DFT results

DFT-r2SCAN run on orthorhombic HfTaSi in Fmmm finished: bulk modulus = 185 GPa
DFT-PBEsol run on cubic ordered Mg0.25Cd0.75Te in P-43m finished: bulk modulus = 40 GPa
DFT-PBEsol run on GaAl2As2P in Cm finished: bulk modulus = 76 GPa
DFT-r2SCAN run on Ca2Mn2P2N in C2/m finished: bulk modulus = 70 GPa
DFT-r2SCAN run on Ca2BiTaO6 in Cmc21 finished: bulk modulus = 61 GPa
DFT-r2SCAN run on tetragonal Pd5Ag4Au in P4/mmm finished: bulk modulus = 146 GPa
DFT-r2SCAN run on monoclinic SnWMo2O8 in Cm finished: bulk modulus = 202 GPa
DFT-r2SCAN run on CaPtGa in Pnma, no spin finished: bulk modulus = 92 GPa